{"formula": "Sc2AgSi2", "sg": "P4/mbm, #127", "xc": "r2SCAN", "heat of formation [eV per atom]": -0.66}
{"formula": "Ti3C", "sg": "Immm, #71", "xc": "r2SCAN", "heat of formation [eV per atom]": -0.48}
{"formula": "SrAu2Al2", "sg": "P4/nmm", "xc": "r2SCAN", "heat of formation [eV per atom]": -0.69}
{"formula": "In4S3SeTe2", "sg": "R3m, #160", "xc": "HSE06+D3(BJ)", "heat of formation [eV per atom]": -0.56}
{"formula": "ScZnGa", "sg": "P-6m2, #187", "xc": "r2SCAN", "heat of formation [eV per atom]": -0.57}
{"formula": "EuSbO2I", "sg": "Cmcm", "xc": "r2SCAN", "heat of formation [eV per atom]": -2.02}
{"formula": "Na3Dy4CuPd24O32", "sg": "R3", "xc": "r2SCAN", "heat of formation [eV per atom]": -1.22}
{"formula": "YMgAu", "sg": "P-62m, #189", "xc": "r2SCAN", "heat of formation [eV per atom]": -0.74}
{"formula": "Ba2ScUO6", "sg": "Fm-3m, #225", "xc": "r2SCAN+U", "heat of formation [eV per atom]": -3.61}
{"formula": "La2Fe2O7", "sg": "Fd-3m, #227", "xc": "r2SCAN", "heat of formation [eV per atom]": -2.46}
{"formula": "TlIn2NpO8", "sg": "Cmmm, #65", "xc": "r2SCAN", "heat of formation [eV per atom]": -1.86}
{"formula": "β-Ca(BH4)2", "sg": "P42/m, #84", "xc": "r2SCAN", "heat of formation [eV per atom]": -0.40}